{"formula": "rhombohedral LaAlO3", "case": "nearest-neighbor Ca(La)–N(O) pair", "xc": "HSE", "remark": "the host may rearrange around Ca_La–N_O(+1)", "spin magnetic moment in the +1 charge state [μB]": 1}
{"formula": "tetragonal Sc2AlSnC", "sg": "P4/mmm", "xc": "r²SCAN", "avg. Bader vol. (Sc) [Å³]": 11.1, "avg. Bader vol. (Al) [Å³]": 10.0, "avg. Bader vol. (Sn) [Å³]": 34.3, "avg. Bader vol. (C) [Å³]": 18.9}
{"formula": "orthorhombic Mg6IrCu5", "sg": "Cmmm", "xc": "r²SCAN", "σ_abs/V for a small spherical nanoparticle in water at λ = 400–700 nm [μm²/μm³]": 18, "σ_abs/V for a small spherical nanoparticle in water at λ = 700–1350 nm [μm²/μm³]": 2.8}
{"formula": "monoclinic Y4CoRhPd", "sg": "P2/m", "xc": "HSE", "V/N [A^3/atom]": 22}
{"formula": "Ca2V2O7", "sg": "C2/m", "xc": "r²SCAN", "distance between the nearest vanadium and oxygen atoms [angstrom]": 1.69, "distance between the nearest calcium and oxygen atoms [angstrom]": 2.34}
{"formula": "orthorhombic KScHf2O6", "sg": "Imm2", "xc": "HSE06+BSE", "lowest direct exciton binding energy [eV]": 0.755, "photon energy of the first optically allowed exciton resonance [eV]": 5.058, "BSE refractive index at 589 nm": 2.078}
{"formula": "cubic TiPtCuIn", "sg": "F-43m", "xc": "r²SCAN", "avg. Bader vol. (Ti) [Å³]": 10.3, "avg. Bader vol. (Pt) [Å³]": 22.9, "avg. Bader vol. (Cu) [Å³]": 14.1, "avg. Bader vol. (In) [Å³]": 16.0}
{"formula": "hexagonal Ti4Mg3", "sg": "P6/mmm", "case": "in the unit cell of Ti4Al3", "xc": "r²SCAN", "electronic density of states near the Fermi level (within about 0.2 eV) [states/eV per atom]": 1.279}